Within DFT (r2SCAN), Sc2ZrRh3 (Cmmm) is found to have an average Bader charge of Sc of 1.58 e, an average Bader charge of Zr of 1.61 e and an average Bader charge of Rh of -1.59 e.